With PBE, we obtain for TlO$_{4}$I in F$\bar{4}$3m, No. 216 a unit-cell volume of 592.8 Å³, a number of atoms in the cell of 24 and a volume per atom of 24.70 Å³.
Calculations on WIrCu$_{4}$ in F$\bar{4}$3m, No. 216 with mBEEF yield a unit-cell volume (Z = 4) of 287.5 Å³.
With r2SCAN, we obtain for Sc$_{4}$CoRh in C2/c, No. 15 a unit-cell volume of 470.6 Å³, a number of atoms in the cell of 24 and a volume per atom of 19.61 Å³.
With r2SCANh, we obtain for Rb6Si10O23 in Amm2 a unit-cell volume (Z = 2) of 1223 Å³.
With r2SCAN, we obtain for Y$_{2}$NiRh$_{2}$Si$_{3}$ in Amm2, No. 38 a unit-cell volume (Z = 2) of 270.2 Å³.
With optB86b-vdW, we obtain for Tl$_{4}$Nb$_{2}$S$_{11}$ in P$\bar{1}$, No. 2 a unit-cell volume of 866.0 Å³ and a number of atoms in the cell of 34.
Calculations on D8m pentavanadium trisilicide with PBEsol yield a unit-cell volume of 405.8 Å³, a number of atoms in the cell of 32 and a volume per atom of 12.68 Å³.
With r2SCAN, we obtain for K$_{2}$ZnSnSe$_{4}$ in I$\bar{4}$2m, No. 121 a unit-cell volume of 440.8 Å³, a number of formula units Z of 2 and a volume per atom of 27.55 Å³.
Calculations on LaF3 in Pnma with PBE yield a unit-cell volume (Z = 4) of 235.4 Å³.
With r2SCAN, we obtain for (NO2F)2(ClF) in Pm a unit-cell volume of 194.5 Å³ and a number of atoms in the cell of 10.
With r2SCAN+D4, we obtain for SiH2F2·H2O in Cc a unit-cell volume (32 atoms) of 322.6 Å³.
Calculations on Y$_{4}$NSeS$_{2}$ in P2/m, No. 10 with r2SCAN yield a unit-cell volume of 162.4 Å³, a number of formula units Z of 1 and a volume per atom of 20.30 Å³.
With rev-vdW-DF2, we obtain for titanium diselenide in P6$_{3}$/mmc, No. 194 a unit-cell volume (Z = 4) of 255.4 Å³.
With PET-OMat-S (machine-learned potential), we obtain for HfWC in P3m1, No. 156 a unit-cell volume (3 atoms) of 42.41 Å³.
Calculations on HfZrTaTeSe$_{5}$ in Cm, No. 8 with rVV10 yield a unit-cell volume of 465.3 Å³, a number of formula units Z of 2 and a volume per atom of 25.85 Å³.
With r2SCAN, we obtain for Y4CuAu3Si4 in P63/mmc a unit-cell volume of 484.8 Å³ and a number of atoms in the cell of 24.
With r2SCAN+D3(BJ), we obtain for KH$_{2}$I in P2$_{1}$/m, No. 11 (remark: doubtful) a unit-cell volume of 224.0 Å³ and a number of formula units Z of 2.
With HSE12s, we obtain for Ba8Ir4Al3Ga in R3m a unit-cell volume (hexagonal axes) of 1786 Å³ and a number of formula units Z of 3.
Calculations on NaCa$_{2}$GeO$_{4}$F in Pnma, No. 62 with HSE06 yield a unit-cell volume (36 atoms) of 500.4 Å³ and a volume per atom of 13.90 Å³.
With HSE06, we obtain for CASN in Cc, No. 9 a unit-cell volume (Z = 4) of 279.4 Å³ and a volume per atom of 11.64 Å³.
Calculations on calcium pyrotantalate in C2/m, No. 12 with LDA yield a unit-cell volume of 338.7 Å³, a number of atoms in the cell of 22 and a volume per atom of 15.40 Å³.
With LDA, we obtain for CaTl$_{2}$O$_{2}$ in R$\bar{3}$m, No. 166 a unit-cell volume (hexagonal axes) of 266.4 Å³, a number of atoms in the cell of 15 and a volume per atom of 17.76 Å³.
With optB88-vdW, we obtain for Ir$_{4}$Cu$_{3}$ in R3, No. 146 a unit-cell volume (hexagonal axes) of 285.7 Å³ and a number of formula units Z of 3.
Calculations on sodium zirconate in C2/m, No. 12 with r2SCAN+rVV10 yield a unit-cell volume of 294.2 Å³ and a number of atoms in the cell of 24.
With r2SCAN, we obtain for MnCoF$_{6}$ in R$\bar{3}$, No. 148 (remark: not the ground state) a unit-cell volume (hexagonal axes, Z = 3) of 283.8 Å³ and a volume per atom of 11.82 Å³.
With PET-OMat-S (machine-learned potential), we obtain for Ti3SnS8 in P-4m2 a unit-cell volume of 236.9 Å³ and a number of atoms in the cell of 12.
With PET-OMat-S (machine-learned potential), we obtain for cubic cobalt hexafluorozirconate in Fm$\bar{3}$m, No. 225 a unit-cell volume of 539.5 Å³ and a number of atoms in the cell of 32.
With PBEsol, we obtain for sodium tin trichloride in R3c, No. 161 a unit-cell volume (hexagonal axes, Z = 6) of 844.8 Å³ and a volume per atom of 28.16 Å³.
Calculations on TaNbN$_{2}$ in Cmc2$_{1}$, No. 36 with PET-OMAD-S (machine-learned potential) yield a unit-cell volume of 170.4 Å³ and a number of formula units Z of 4.
With r2SCAN, we obtain for TiNbCo2NiAl in C2/m a unit-cell volume of 309.3 Å³ and a number of formula units Z of 4.
Calculations on CuCd2As2O8 in P-1 with PBEsol yield a unit-cell volume (Z = 1) of 177.5 Å³.
Calculations on Ga$_{2}$SeS in R3m, No. 160 with PBE+D3(BJ) yield a unit-cell volume (hexagonal axes) of 276.6 Å³ and a number of formula units Z of 3.